Calculated properties

| formula | symmetry | functional | result |
|---|---|---|---|
| orthorhombic Ti6Pd5Sb | Cmmm | r2SCAN | energy above hull 54 meV/atom; cohesive energy 4.79 eV/atom; states at Fermi level 0.74 per eV per atom; unenhanced Sommerfeld coefficient 21.0 mJ/(mol K²); density 8.10 g/cm³; formation energy with spin-orbit coupling -0.528 eV/atom |
| Hf2CoP | P21/m | r2SCAN | energy above hull 22 meV/atom; cohesive energy 6.13 eV/atom; states at Fermi level 0.60 per eV per atom; unenhanced Sommerfeld coefficient 5.64 mJ/(mol K²); density 11.57 g/cm³; formation energy with spin-orbit coupling -0.928 eV/atom |
| monoclinic AgMnF5 | C2/c | r2SCAN+U | energy above hull 2 meV/atom; states at Fermi level 0.19 per eV per atom; unenhanced Sommerfeld coefficient 3.22 mJ/(mol K²); density 4.38 g/cm³ |
| orthorhombic Sc6Ni5Ge | Cmmm | r2SCAN | energy above hull 57 meV/atom; cohesive energy 4.79 eV/atom; states at Fermi level 0.68 per eV per atom; unenhanced Sommerfeld coefficient 19.1 mJ/(mol K²); density 5.46 g/cm³ |
| rhombohedral Na4Cr3USe8 | R-3m | r2SCAN | energy above hull 31 meV/atom; cohesive energy 3.73 eV/atom; states at Fermi level 0.17 per eV per atom; unenhanced Sommerfeld coefficient 6.4 mJ/(mol K²); density 5.19 g/cm³; formation energy with spin-orbit coupling -1.201 eV/atom |
| tetragonal Pd2Cu9Au | P4/mmm | r2SCAN | energy above hull 1 meV/atom; cohesive energy 3.97 eV/atom; states at Fermi level 0.28 per eV per atom; unenhanced Sommerfeld coefficient 8.0 mJ/(mol K²); density 10.79 g/cm³; formation energy with spin-orbit coupling -0.089 eV/atom |
| rhombohedral K4LiPu3O8 | R-3m | r2SCAN | energy above hull 38 meV/atom; cohesive energy 4.94 eV/atom; states at Fermi level 0.52 per eV per atom; unenhanced Sommerfeld coefficient 19.7 mJ/(mol K²); density 6.49 g/cm³; formation energy with spin-orbit coupling -2.620 eV/atom |
| monoclinic Tl2YPaSe4 | P2/m | r2SCAN+rVV10 | energy above hull 72 meV/atom; cohesive energy 4.69 eV/atom; states at Fermi level 0.23 per eV per atom; unenhanced Sommerfeld coefficient 4.40 mJ/(mol K²); density 7.50 g/cm³; formation energy with spin-orbit coupling -1.307 eV/atom |